Computed values

crystal, symmetry, theory, Debye temperature from elastic wave velocities [K]
V₃Fe₂, "C2/m, no. 12", MACE-MPA-0 (machine-learned potential), 447.4
Ba₂Al₂O₅, "C2/m, no. 12", PBEsol, 462.9
InGaAl₂Sb₄, "Amm2, no. 38", PET-OMat-S (machine-learned potential), 236.4
MgSc₂Se₂Te₂, "P1, no. 1", PBEsol, 136.3
YScAsTe, R3m, PBEsol, 332.9
ScY₂Ga₂N₅, "Imm2, no. 44", r²SCAN, 388.0
Ti₂VSi₆, "C222, no. 21", PBEsol, 783.7
Ta₂WAl, "P4/mmm, no. 123", LDA, 328.6
LuZnGa₂, "P4/mmm, no. 123", PBEsol, 326.9
MgZn₄S₃Se₂, "Imm2, no. 44", HSE06, 314.2
Ta2VCrCo2, C2/m, PBEsol, 414.1
HfMnRuRh, F-43m, PBEsol, 349.9